| Formula | Space group | Method | Calculated VBM–CBM gap [eV] |
|---|---|---|---|
| orthorhombic Cs$_4$AuBr$_3$ | Cmmm, orthorhombic | r²SCAN | 3.73 |